DFT results

hafnium indium antimonide Hf10In3Sb3 [P-62m] by DFT-r2SCAN → unit-cell volume 347.8 Å³, number of formula units Z 1, volume per atom 21.74 Å³
Lu4GeMo3O14 [R3] by r²SCAN+U → unit-cell volume (hexagonal axes) 779.5 Å³, number of formula units Z 3
Rb-Au-Tl compound Rb2AuTl [Cmcm] by DFT-HSE06 → unit-cell volume 692.3 Å³, number of formula units Z 4
Ca-Ir-Ga compound Ca2IrGa [R3m] by r²SCAN+rVV10 → unit-cell volume (hexagonal axes, 12 atoms) 336.6 Å³
hafnium titanium tungsten arsenide HfTi3W4As8 [Cm] by PET-OMAD-S (machine-learned potential) → unit-cell volume 532.9 Å³, number of formula units Z 2, volume per atom 16.65 Å³
CsSbO3 [R-3] by rev-vdW-DF2 → unit-cell volume (hexagonal axes, 30 atoms) 569.1 Å³
indium(I) selenide (In2Se) [P-3m1] by WC → unit-cell volume 81.55 Å³, number of atoms in the cell 3
Ti5Sn2S12 [C2/m] by r²SCAN+rVV10 → unit-cell volume (Z = 2) 819.3 Å³, volume per atom 21.56 Å³
K2TeI2Br2 [Fmmm] by DFT-HSE06 → unit-cell volume (Z = 4) 1150 Å³, volume per atom 41.06 Å³
C14H16O2 [P21] by r²SCAN+rVV10 → unit-cell volume 517.1 Å³, number of formula units Z 2
potassium copper thorium sulfide K3Cu3Th2S7 [Cmcm] by B3LYP → unit-cell volume (60 atoms) 1516 Å³
γ-molybdenum monocarbide [P-6m2] by AM05 → unit-cell volume (2 atoms) 20.22 Å³
tantalum zinc gallium silicide TaZnGaSi [I-4m2] by HISS → unit-cell volume (8 atoms) 118.4 Å³
cubic perovskite lead metastannate by revTPSS → unit-cell volume 67.85 Å³, number of atoms in the cell 5
wurtzite GaP [P63mc] by r²SCAN+rVV10 → unit-cell volume 80.36 Å³, number of formula units Z 2
Ba-Mg compound Ba8Mg [I4/mmm] by DFT-r2SCAN → unit-cell volume 1059 Å³, number of formula units Z 2
Ba3As2P [P-62m] by r²SCAN+rVV10 → unit-cell volume (Z = 2) 416.9 Å³
gold(III) chloride (AuCl3) [P2_1/c] by rev-vdW-DF2 → unit-cell volume 414.7 Å³, number of formula units Z 4
lead tin selenide PbSnSe2 [R-3m] by DFT-PBE → unit-cell volume (hexagonal axes) 345.8 Å³, number of formula units Z 3, volume per atom 28.82 Å³
hafnium aluminum silicide HfAl2Si [I4/mmm] by HISS+SOC → unit-cell volume (Z = 2) 129.1 Å³, volume per atom 16.14 Å³
rutile titanium dioxide by GFN1-xTB (tight binding) → unit-cell volume 55.57 Å³, number of formula units Z 2
Ag-Ga compound Ag3Ga2 [P-3m1] by DFT-r2SCAN → unit-cell volume (5 atoms) 94.00 Å³
BaGeN2 [P4/nmm] by DFT (LDA) → unit-cell volume (8 atoms) 119.3 Å³
Zr-Au-In-Sn compound ZrAuInSn [Pmmm] by DFT-PBEsol → unit-cell volume (4 atoms) 81.26 Å³